Computed values

| compound | symmetry | functional | result | experiment |
|---|---|---|---|---|
| MgSnO3 | R32 | DFT (r2SCAN) | theoretical band gap 3.09 eV | MgSnO3 (phase not stated): optical gap 3.38 eV (film, direct allowed, spray-deposited from 1:1 Mg:Sn solution, annealed at 500 C, Tauc plot) |
| Ba2NiIrIn4 | Amm2 | DFT (r2SCAN) | reflectance dip wavelength 510 nm; R_min at the reflectivity dip 42 % | - |